First-principles data

AgAsO6V (C2/c); r2SCAN; constant-volume heat capacity (Cv, 50 K): 24.3 J/(mol K); constant-volume heat capacity (Cv, 100 K): 61.2 J/(mol K); constant-volume heat capacity (Cv, 200 K): 124.2 J/(mol K); constant-volume heat capacity (Cv, 298 K): 162.9 J/(mol K); constant-volume heat capacity (Cv, 600 K): 205.2 J/(mol K); constant-volume heat capacity (Cv, 1000 K): 216.9 J/(mol K)